| formula | space group | method | conventional cell volume (5 atoms) [Å³] | volume per atom [Å³] |
|---|---|---|---|---|
| Al3CoGd | Pm-3m, cubic | r2SCAN | 90.55 | 18.11 |